Task: estimate the r2SCAN meta-GGA result for the Sc-In-Ga compound Sc4InGa3 (space group Pmm2).
Answer: mean Bader atomic volume of scandium 13.0 Å³, mean Bader atomic volume of indium 31.7 Å³ and mean Bader atomic volume of gallium 28.1 Å³

Q: What does r2SCAN meta-GGA give for the La-Cu-Al compound La4CuAl (space group P21/m)?
A: The mean Bader atomic volume of lanthanum is 28.4 Å³, the mean Bader atomic volume of copper is 28.8 Å³ and the mean Bader atomic volume of aluminum is 33.9 Å³.

Q: What does r2SCAN meta-GGA give for the Sr-Ni-Zn-Ga compound Sr2NiZn4Ga3 (space group P-4m2)?
A: The mean Bader atomic volume of strontium is 18.8 Å³, the mean Bader atomic volume of nickel is 18.1 Å³, the mean Bader atomic volume of zinc is 18.6 Å³ and the mean Bader atomic volume of gallium is 21.7 Å³.

Task: estimate the r2SCAN meta-GGA result for TiV3Zn2C2 (space group P3m1).
Answer: mean Bader atomic volume of titanium 9.8 Å³, mean Bader atomic volume of vanadium 9.9 Å³, mean Bader atomic volume of zinc 18.1 Å³ and mean Bader atomic volume of carbon 11.1 Å³

Q: What does r2SCAN meta-GGA give for the calcium magnesium palladium antimonide Ca2MgPd3Sb4 (space group P-4m2)?
A: The mean Bader atomic volume of calcium is 15.3 Å³, the mean Bader atomic volume of magnesium is 6.5 Å³, the mean Bader atomic volume of palladium is 24.3 Å³ and the mean Bader atomic volume of antimony is 30.4 Å³.

Q: What does r2SCAN meta-GGA give for the Pr-Ru-Al compound PrRu2Al10 (space group Cmcm)?
A: The mean Bader atomic volume of praseodymium is 20.1 Å³, the mean Bader atomic volume of ruthenium is 36.2 Å³ and the mean Bader atomic volume of aluminum is 12.1 Å³.

Q: What does r2SCAN meta-GGA give for the Sr-Ca-Mg compound Sr12Ca3Mg (space group P4/mmm)?
A: The mean Bader atomic volume of strontium is 42.3 Å³, the mean Bader atomic volume of calcium is 79.5 Å³ and the mean Bader atomic volume of magnesium is 75.1 Å³.

Q: What does r²SCAN+rVV10 give for W2MoTe4Se2 (space group P3m1)?
A: The mean Bader atomic volume of tungsten is 15.8 Å³, the mean Bader atomic volume of molybdenum is 15.7 Å³, the mean Bader atomic volume of tellurium is 30.0 Å³ and the mean Bader atomic volume of selenium is 27.2 Å³.

Q: What does r2SCAN meta-GGA give for the yttrium silver silicide Y2Ag2Si3 (space group Cmcm)?
A: The mean Bader atomic volume of yttrium is 15.9 Å³, the mean Bader atomic volume of silver is 19.4 Å³ and the mean Bader atomic volume of silicon is 21.2 Å³.

Q: What does r2SCAN meta-GGA give for the Hf-Au-Zn compound HfAu8Zn2 (space group C2/m)?
A: The mean Bader atomic volume of hafnium is 12.5 Å³, the mean Bader atomic volume of gold is 19.0 Å³ and the mean Bader atomic volume of zinc is 11.5 Å³.

Q: What does r2SCAN meta-GGA give for Tb2Al3Si2 (space group C2/m)?
A: The mean Bader atomic volume of terbium is 17.4 Å³, the mean Bader atomic volume of aluminum is 16.3 Å³ and the mean Bader atomic volume of silicon is 24.9 Å³.

Q: What does r²SCAN+rVV10 give for Ge2S3 (space group Pnma)?
A: The mean Bader atomic volume of germanium is 15.3 Å³ and the mean Bader atomic volume of sulfur is 24.3 Å³.

Q: What does r2SCAN meta-GGA give for the Sc-Rh-Cu-Ga compound ScRhCuGa (space group F-43m)?
A: The mean Bader atomic volume of scandium is 9.8 Å³, the mean Bader atomic volume of rhodium is 20.3 Å³, the mean Bader atomic volume of copper is 14.5 Å³ and the mean Bader atomic volume of gallium is 14.6 Å³.

Task: estimate the r2SCAN meta-GGA result for GdY3O6 (space group C2).
Answer: mean Bader atomic volume of gadolinium 15.2 Å³, mean Bader atomic volume of yttrium 13.0 Å³ and mean Bader atomic volume of oxygen 16.2 Å³

Task: estimate the r2SCAN meta-GGA result for Tb2Al (space group Pnma).
Answer: mean Bader atomic volume of terbium 22.4 Å³ and mean Bader atomic volume of aluminum 34.8 Å³

Q: What does r2SCAN meta-GGA give for the Zr-Co-Ru compound Zr2Co3Ru (space group P63/mmc)?
A: The mean Bader atomic volume of zirconium is 13.7 Å³, the mean Bader atomic volume of cobalt is 13.7 Å³ and the mean Bader atomic volume of ruthenium is 19.1 Å³.

Task: estimate the r2SCAN meta-GGA result for Ca2SeS (space group P4/nmm).
Answer: mean Bader atomic volume of calcium 13.6 Å³, mean Bader atomic volume of selenium 37.0 Å³ and mean Bader atomic volume of sulfur 34.3 Å³

Task: estimate the r2SCAN meta-GGA result for CuAuIn2 (space group Amm2).
Answer: mean Bader atomic volume of copper 15.6 Å³, mean Bader atomic volume of gold 23.0 Å³ and mean Bader atomic volume of indium 19.6 Å³

Task: estimate the r2SCAN meta-GGA result for the yttrium ruthenium antimonide Y5Ru2Sb (space group I4/mcm).
Answer: mean Bader atomic volume of yttrium 18.7 Å³, mean Bader atomic volume of ruthenium 32.4 Å³ and mean Bader atomic volume of antimony 42.9 Å³

Task: estimate the r2SCAN meta-GGA result for the V-Fe-Ir compound VFeIr6 (space group P4/mmm).
Answer: mean Bader atomic volume of vanadium 8.3 Å³, mean Bader atomic volume of iron 9.2 Å³ and mean Bader atomic volume of iridium 15.5 Å³

Q: What does r²SCAN+rVV10 give for Cs2HF (space group R-3m)?
A: The mean Bader atomic volume of cesium is 38.4 Å³, the mean Bader atomic volume of hydrogen is 18.8 Å³ and the mean Bader atomic volume of fluorine is 17.9 Å³.

Task: estimate the r²SCAN+rVV10 result for the potassium thallium indium selenide K2TlInSe4 (space group I-4).
Answer: mean Bader atomic volume of potassium 23.1 Å³, mean Bader atomic volume of thallium 26.1 Å³, mean Bader atomic volume of indium 21.3 Å³ and mean Bader atomic volume of selenium 40.7 Å³

Q: What does r²SCAN+rVV10 give for the silver aluminum selenide Ag3AlSe3 (space group P21/c)?
A: The mean Bader atomic volume of silver is 20.4 Å³, the mean Bader atomic volume of aluminum is 6.3 Å³ and the mean Bader atomic volume of selenium is 31.2 Å³.

Task: estimate the r²SCAN+rVV10 result for C16H12Br2N4Zn (space group P-1).
Answer: mean Bader atomic volume of zinc 12.6 Å³, mean Bader atomic volume of carbon 10.4 Å³, mean Bader atomic volume of nitrogen 14.1 Å³, mean Bader atomic volume of hydrogen 6.4 Å³ and mean Bader atomic volume of bromine 41.9 Å³